First-principles data

Sr3Ni2Rh7 (space group R-3m) by DFT-r2SCAN -> total magnetization per formula unit 0.00 μ_B